Calculated properties

crystal  space group  method  remark  total energy with respect to the P-4m2 structure [meV per atom]
GaAlP2  R3m, No. 160  HSE06  doubtful: it includes the strain energy of another functional's geometry  -1.00